K$_{2}$SbF$_{5}$ (Cmcm, orthorhombic) / DFT-r2SCAN / total magnetic moment 0.00 μB per formula unit
Y3N (P-3m1) / DFT-r2SCAN / total magnetic moment 0.00 μB/formula unit
IrNi$_{3}$ (R$\bar{3}$m, rhombohedral) / DFT (LDA) / total spin moment 2.00 μB/formula unit
La$_{2}$ThSi$_{4}$ (P6/mmm, hexagonal) / r2SCAN+rVV10 / net moment per formula unit 0.00 μB
Ag$_{2}$MgGeO$_{4}$ (Pc, monoclinic) / DFT-r2SCAN / total spin moment 0.00 μB/formula unit
Na$_{7}$Sb$_{6}$S$_{13}$ (P$\bar{1}$, triclinic) / r2SCAN+rVV10 / magnetic moment 0.00 μB/formula unit
SrCuTaS4 (I222) / DFT-r2SCAN / net moment 0.00 μB/formula unit
TaMoAu (C2/m, monoclinic) / DFT-r2SCAN / magnetic moment 0.00 μB per formula unit
Sc8C5F3 (P-4m2) / DFT-r2SCAN / net moment per formula unit 0.00 μB
NaNpF$_{4}$ (I4$_{1}$/amd, tetragonal) / r2SCAN+U / total magnetic moment 0.00 μB/formula unit
La2Rh4Ga3 (Cmce) / DFT-r2SCAN / net moment per formula unit 0.00 μB
Ti$_{3}$MoB$_{2}$ (Amm2, orthorhombic) / DFT-r2SCAN / magnetic moment 0.63 μB/formula unit
rock-salt LiI / DFT-r2SCAN / magnetic moment 0.00 μB/formula unit
HoAgTe$_{2}$ (P$\bar{4}$2$_{1}$m, tetragonal) / DFT-r2SCAN (remark: 4f moments left out) / net magnetic moment 0.00 μB per formula unit
MgAlCrO$_{4}$ (P4$_{1}$22, tetragonal) / r2SCAN+U / magnetic moment per formula unit 0.00 μB
ThCoP (P$\bar{6}$m2, hexagonal) / DFT-r2SCAN / net moment per formula unit 0.00 μB
Na$_{2}$NiAlF$_{7}$ (Imma, orthorhombic) / DFT-r2SCAN (remark: other calculations of this phase find no net moment) / net moment per formula unit 2.00 μB
Mg$_{2}$Ni (I4/mcm, tetragonal) / DFT-r2SCAN / magnetic moment 0.00 μB/formula unit
Ba$_{2}$SrC$_{4}$N$_{2}$ (P2$_{1}$/c, monoclinic) / DFT-r2SCAN / magnetic moment per formula unit 0.00 μB
Zn$_{2}$AlPSe$_{2}$ (Cmc2$_{1}$, orthorhombic) / r2SCAN+rVV10 / M$_{tot}$ 0.00 μB per formula unit
ErIrSi$_{3}$ (I4mm, tetragonal) / DFT-PBE (remark: 4f moments left out) / magnetic moment 0.00 μB per formula unit
Li$_{3}$Mn$_{4}$Ni$_{5}$Ge$_{4}$ (P$\bar{4}$3m, cubic) / DFT-r2SCAN / magnetic moment 16.73 μB/formula unit
In$_{2}$Se$_{5}$ (C2/m, monoclinic) / r2SCAN+rVV10 / magnetic moment 0.00 μB per formula unit
Ca$_{3}$MnN$_{3}$ (Cmcm, orthorhombic) / DFT-r2SCAN / magnetic moment 0.00 μB per formula unit